| Crystal | Symmetry | Case | Theory | Result | experiment |
|---|---|---|---|---|---|
| Ca4Yb | P63/mmc | - | r2SCAN+rVV10 | D_calc 2.68 g cm⁻³; energy relative to the most stable decomposition products 28 meV/atom; cohesive energy Ec 2.20 eV atom⁻¹; density of states at the Fermi level 1.01 per eV per atom | - |
| GePBr7 | R3 | - | r2SCAN+rVV10 | D_calc 3.55 g cm⁻³; energy relative to the most stable decomposition products 148 meV/atom; cohesive energy Ec 2.40 eV atom⁻¹ | - |
| tetragonal perovskite barium zirconium sulfide | - | - | r2SCAN+rVV10 | D_calc 4.35 g cm⁻³; energy relative to the most stable decomposition products -28 meV/atom; cohesive energy Ec 5.65 eV atom⁻¹ | - |
| Mn2CoNi | P4/mmm | - | r²SCAN | D_calc 7.89 g cm⁻³; cohesive energy Ec 4.21 eV atom⁻¹; density of states at the Fermi level 0.34 per eV per atom | - |
| Tl4Sn3Se5 | P-3m1, No. 164 | - | r2SCAN+rVV10 | D_calc 7.47 g cm⁻³; energy relative to the most stable decomposition products 23 meV/atom; cohesive energy Ec 3.21 eV atom⁻¹; density of states at the Fermi level 0.01 per eV per atom | - |
| Li10Ni27Sn3O40 | P1, No. 1 | - | r2SCAN+U | D_calc 6.00 g cm⁻³; energy relative to the most stable decomposition products 30 meV/atom | - |
| MgZn3O4 | Cm, No. 8 | - | r²SCAN | D_calc 5.00 g cm⁻³; energy relative to the most stable decomposition products 25 meV/atom; cohesive energy Ec 4.13 eV atom⁻¹ | - |
| LaPt | Cmcm, No. 63 | - | GGA-PBE | D_calc 10.84 g cm⁻³; energy relative to the most stable decomposition products -91 meV/atom; cohesive energy Ec 6.05 eV atom⁻¹; density of states at the Fermi level 0.73 per eV per atom | - |
| CaPb2Bi2 | P-3m1, No. 164 | - | GGA-PBEsol | D_calc 8.338 g cm⁻³; mean nearest-neighbour (NN) spacing 3.247 Å; unit cell dimension a 5.346 Å; unit cell dimension c 7.021 Å; average Pb-site bond length (4 nearest neighbors) 3.207 Å | - |
| tetragonal potassium niobate | - | - | r²SCAN | D_calc 4.60 g cm⁻³; cohesive energy Ec 5.94 eV atom⁻¹ | KNbO3 (orthorhombic, Amm2): density 4.617 g/cm³ |
| NaCu4TeSe3 | P-6m2 | - | r²SCAN | D_calc 5.76 g cm⁻³; energy relative to the most stable decomposition products 64 meV/atom; cohesive energy Ec 3.25 eV atom⁻¹; density of states at the Fermi level 0.29 per eV per atom | - |
| LiPt2Al | I4/mmm, No. 139 | - | r²SCAN | D_calc 13.20 g cm⁻³; cohesive energy Ec 5.15 eV atom⁻¹; density of states at the Fermi level 0.167 per eV per atom | - |
| TaWNi | P4/nmm, No. 129 | - | GGA-PBE | D_calc 15.56 g cm⁻³; energy relative to the most stable decomposition products 21 meV/atom; cohesive energy Ec 7.29 eV atom⁻¹; density of states at the Fermi level 0.47 per eV per atom | - |
| Ta3SI7 | P3m1 | - | r2SCAN+D3 | D_calc 7.22 g cm⁻³; energy relative to the most stable decomposition products -11 meV/atom | - |
| Ba5Ga5Bi | P-6m2 | - | r²SCAN | D_calc 5.98 g cm⁻³; energy relative to the most stable decomposition products 16 meV/atom; cohesive energy Ec 3.10 eV atom⁻¹; density of states at the Fermi level 0.23 per eV per atom | - |
| BaGa2GeTe6 | P1, No. 1 | - | r2SCAN+rVV10 | D_calc 5.52 g cm⁻³; cohesive energy Ec 3.38 eV atom⁻¹ | - |
| KAu(CN)2 | R-3 | - | r²SCAN | D_calc 3.58 g cm⁻³; energy relative to the most stable decomposition products 114 meV/atom; cohesive energy Ec 4.98 eV atom⁻¹ | density 3.452 g/cm³ |
| Co7Ir | Fm-3m, No. 225 | - | r²SCAN | D_calc 10.91 g cm⁻³; cohesive energy Ec 5.01 eV atom⁻¹; density of states at the Fermi level 0.68 per eV per atom | - |
| K2TiAt6 | P4/mnc, No. 128 | - | r2SCAN+rVV10 | D_calc 6.17 g cm⁻³; energy relative to the most stable decomposition products 10 meV/atom | - |
| K3NaPd2Te4 | Pmm2, No. 25 | - | r²SCAN | D_calc 4.55 g cm⁻³; energy relative to the most stable decomposition products 21 meV/atom; cohesive energy Ec 2.99 eV atom⁻¹ | - |
| Zr3InC | Pm-3m, No. 221 | - | r²SCAN | D_calc 6.98 g cm⁻³; cohesive energy Ec 6.06 eV atom⁻¹; density of states at the Fermi level 0.45 per eV per atom | - |
| Pd2CuAg5 | I4mm, No. 107 | no spin | r²SCAN | D_calc 10.64 g cm⁻³; cohesive energy Ec 3.35 eV atom⁻¹; density of states at the Fermi level 0.283 per eV per atom | - |
| PdBi | Cmcm | - | GGA-PBE | D_calc 11.90 g cm⁻³; energy relative to the most stable decomposition products 18 meV/atom; cohesive energy Ec 3.41 eV atom⁻¹; density of states at the Fermi level 0.45 per eV per atom | PdBi (sobolevskite, P63/mmc): density 11.88 g/cm³ (X-ray density) |
| KCd4P3 | R-3m, No. 166 | - | r²SCAN | D_calc 4.92 g cm⁻³; energy relative to the most stable decomposition products -32 meV/atom; cohesive energy Ec 2.22 eV atom⁻¹ | - |
| HfRhAs | Pnma, No. 62 | - | r²SCAN | D_calc 12.19 g cm⁻³; cohesive energy Ec 5.95 eV atom⁻¹; density of states at the Fermi level 0.06 per eV per atom | - |
| half-Heusler HfCoSb | - | - | r²SCAN | D_calc 10.93 g cm⁻³; energy relative to the most stable decomposition products -257 meV/atom; cohesive energy Ec 5.25 eV atom⁻¹ | - |
| YTiO3Cl | C2/m | - | GGA-PBEsol | D_calc 4.17 g cm⁻³ | - |
| K2MgRuH6 | P-3m1, No. 164 | - | rev-vdW-DF2 | D_calc 2.38 g cm⁻³; energy relative to the most stable decomposition products -33 meV/atom | - |
| BiNiO3 | R3 | - | r2SCAN+U | D_calc 8.52 g cm⁻³; energy relative to the most stable decomposition products 37 meV/atom | - |
| Tl2Mn3Se4 | C222, No. 21 | - | r2SCAN+rVV10 | D_calc 6.46 g cm⁻³; energy relative to the most stable decomposition products 7 meV/atom; cohesive energy Ec 3.64 eV atom⁻¹ | - |
| CsNiO2 | C2/c, No. 15 | - | r2SCAN+U | D_calc 4.56 g cm⁻³ | - |
| K2FeO3 | C2/c, No. 15 | - | r2SCAN+U | D_calc 3.21 g cm⁻³; energy relative to the most stable decomposition products 24 meV/atom | - |